Simulation summary

formula; space group; theory; result; expt.
In3As2Sb; I-4m2, tetragonal; DFT (PBEsol); "softest optical mode frequency at q = 0 (negative if unstable) 39.02 1/cm; directionally averaged linear coefficient of thermal expansion (CTE) at 300 K 5.218 ppm/°C; Grüneisen coefficient at a temperature of 300 K 0.603; C_p(300 K) 144.06 J/(mol K); absolute entropy at 298.15 K 246.66 J/(mol K)"; -
tantalum tetraboride (TaB4); P63/mmc, hexagonal; DFT (r2SCAN); "softest optical mode frequency at q = 0 (negative if unstable) 97.42 1/cm; directionally averaged linear coefficient of thermal expansion (CTE) at 300 K 5.099 ppm/°C; Grüneisen coefficient at a temperature of 300 K 1.351; C_p(300 K) 78.00 J/(mol K); absolute entropy at 298.15 K 61.80 J/(mol K)"; -
YScAs2; R-3m; DFT (PBEsol); "softest optical mode frequency at q = 0 (negative if unstable) 155.1 1/cm; directionally averaged linear coefficient of thermal expansion (CTE) at 300 K 9.926 ppm/°C; in-plane (⊥ c) coefficient of linear thermal expansion at 300 K 10.09 ppm/°C; c-axis coefficient of thermal expansion (CTE) at 300 K 9.591 ppm/°C; Grüneisen coefficient at a temperature of 300 K 1.450; C_p(300 K) 95.56 J/(mol K)"; -
BaMg2Sb2; Fddd, orthorhombic; DFT (r2SCAN); "softest optical mode frequency at q = 0 (negative if unstable) 44.81 1/cm; directionally averaged linear coefficient of thermal expansion (CTE) at 300 K 13.74 ppm/°C; Grüneisen coefficient at a temperature of 300 K 1.309; C_p(300 K) 120.75 J/(mol K); absolute entropy at 298.15 K 202.85 J/(mol K)"; -
discandium trisulfide (Sc2S3); Immm, orthorhombic; DFT (PBEsol); "softest optical mode frequency at q = 0 (negative if unstable) 117.2 1/cm; directionally averaged linear coefficient of thermal expansion (CTE) at 300 K 9.946 ppm/°C; Grüneisen coefficient at a temperature of 300 K 0.971; C_p(300 K) 113.10 J/(mol K); absolute entropy at 298.15 K 133.50 J/(mol K)"; Sc2S3 (Fddd): standard entropy = 29.5 cal/(mol K) (298 K)
Ta2WMo; F-43m; DFT (PBEsol); "softest optical mode frequency at q = 0 (negative if unstable) 162.1 1/cm; directionally averaged linear coefficient of thermal expansion (CTE) at 300 K 5.487 ppm/°C; Grüneisen coefficient at a temperature of 300 K 1.722; C_p(300 K) 97.48 J/(mol K); absolute entropy at 298.15 K 134.48 J/(mol K)"; -
NaAlSi; P4/nmm, tetragonal; DFT (PBEsol); "softest optical mode frequency at q = 0 (negative if unstable) 107.9 1/cm; directionally averaged linear coefficient of thermal expansion (CTE) at 300 K 19.43 ppm/°C; in-plane (⊥ c) coefficient of linear thermal expansion at 300 K 17.04 ppm/°C; c-axis coefficient of thermal expansion (CTE) at 300 K 24.23 ppm/°C; Grüneisen coefficient at a temperature of 300 K 1.319; C_p(300 K) 69.87 J/(mol K)"; -
BeSiSb2; I-42d, tetragonal; DFT (r2SCAN); "softest optical mode frequency at q = 0 (negative if unstable) 84.39 1/cm; directionally averaged linear coefficient of thermal expansion (CTE) at 300 K 5.333 ppm/°C; Grüneisen coefficient at a temperature of 300 K 0.697; C_p(300 K) 85.44 J/(mol K); absolute entropy at 298.15 K 111.80 J/(mol K)"; -